Computed values

Sb<sub>4</sub>O<sub>5</sub>Br<sub>2</sub> [P2<sub>1</sub>/c, #14] by r2SCAN => E_above_hull 0.0 meV atom⁻¹, E<sub>coh</sub> 3.73 eV atom⁻¹, ρ<sub>calc</sub> 5.18 g/cm3, formation energy with SOC -1.257 eV atom⁻¹